Simulation summary

| crystal | symmetry | theory | μ$_{0M}$ [T] |
|---|---|---|---|
| monoclinic NpAg$_3$I$_2$Cl$_6$ | #12 | r2SCAN+rVV10 | 0.074 |